Simulation summary

crystal  space group  method  remark  result
Hf2FeCo  P4/mmm, No. 123  r²SCAN  -  total spin moment 1.2 μB/formula unit
ilmenite NiTiO3  R-3, No. 148  GGA-PBEsol  not the ground state  total magnetization 2.0 μB per formula unit
Rb2CrVS4  C2/c, No. 15  r2SCAN+rVV10  -  magnetic moment 0.00 μB per formula unit
Ra2AcNbO6  P21  HSE  -  total magnetic moment 0.00 μB per formula unit
Ca5Ge2Bi  I4/mcm, No. 140  r²SCAN  the magnetic order is undecided  net moment per formula unit 1.0 μB
Mn2OS  R-3m  GGA-PBE  -  net magnetic moment 0.00 μB per formula unit
MnIr3  P63/mmc, No. 194  GGA-PBE  not the ground state  magnetic moment 1.69 μB/formula unit
BaMg2Co  Cmcm, No. 63  GGA-PBEsol  -  magnetic moment per formula unit 0.31 μB
alpha-CuGaO2  -  HSE  -  total magnetic moment per formula unit 0.00 Bohr magnetons
HgZnTeSe  R3m, No. 160  r2SCAN+rVV10  -  magnetic moment 0.00 μB per formula unit
SiP  Cm, No. 8  r²SCAN  -  net magnetic moment 0.00 μB per formula unit
La3Zn3Ge2SbO14  P321  HSE  -  magnetic moment 0.00 μB per formula unit
Hg4SiO4  I41/a, No. 88  r2SCAN+rVV10  -  total magnetic moment per formula unit 0.00 Bohr magnetons
Rb2Ce2US6  C2/m, No. 12  r2SCAN+rVV10  -  total magnetic moment 0.00 μB/formula unit
Zr2N2IBr  Pmm2, No. 25  r2SCAN+D4  -  magnetic moment per formula unit 0.00 μB
Fe2O3  P21/c, No. 14  r2SCAN+U  -  net magnetic moment 0.00 μB per formula unit